Calculated properties

CuAu-ordered InGaSb2 (P-4m2) by r2SCAN -> unit cell volume 127.8 Å³, number of formula units Z 1
TiNbN2 (P4/mmm) by rev-vdW-DF2 -> unit cell volume 40.95 Å³, number of formula units Z 1, volume per atom 10.24 Å³
CuNiO2 (R-3m) by r2SCAN -> unit cell volume (hexagonal axes) 124.0 Å³, number of atoms in the cell 12
titanium monosulfide (TiS) (P63/mmc) by PET-OMat-S (machine-learned potential) -> unit cell volume (4 atoms) 59.07 Å³, volume per atom 14.77 Å³
TiTeSe (P3m1) by r2SCAN -> unit cell volume 78.12 Å³, number of formula units Z 1
cadmium metastannate (CdSnO3) (Cmcm) by HISS -> unit cell volume (Z = 4) 235.3 Å³, volume per atom 11.77 Å³
TiNF (Pmmn) by rev-vdW-DF2 -> unit cell volume (Z = 2) 70.14 Å³
Ge2ZrTiO6 (I4mm) by PBE -> unit cell volume 281.7 Å³, number of formula units Z 2, volume per atom 14.09 Å³